DFT results

* BCoHfN (P4/nmm): r²SCAN single-crystal elastic constant C11 415 GPa, single-crystal elastic constant C12 196 GPa, single-crystal elastic constant C13 190 GPa, single-crystal elastic constant C33 516 GPa, single-crystal elastic constant C44 161 GPa, single-crystal elastic constant C66 178 GPa
* m-zirconium(IV) oxide, Mg_Zr–Y_Zr pair: HSE complex binding energy for (Mg_Zr–Y_Zr)^- from Mg_Zr^0 + Y_Zr^- (> 0 is attractive) 0.20 eV, complex binding energy for (Mg_Zr–Y_Zr)^3- from Mg_Zr^2- + Y_Zr^- (> 0 is attractive) -0.25 eV
* Ba4SeTe3 (Cmmm), electron carriers: r²SCAN with spin–orbit coupling absolute Seebeck coefficient S(T = 600 K) at doping level N = 1e+18 cm⁻³ -582 μV/K, absolute Seebeck coefficient S(T = 600 K) at doping level N = 1e+19 cm⁻³ -385 μV/K, absolute Seebeck coefficient S(T = 600 K) at doping level N = 1e+20 cm⁻³ -196 μV/K, absolute Seebeck coefficient S(T = 600 K) at doping level N = 1e+21 cm⁻³ -62 μV/K
* CuMgPd2 (P4/mmm): HSE lowest optical phonon frequency at Γ (imaginary shown as negative) 73.32 cm⁻¹